bct In(101)/cubic YP(100), lattice match 2 by r²SCAN+rVV10 -> work of separation 0.921 J/m², shortest distance across 2.71 Å, contact potential -0.00640 eV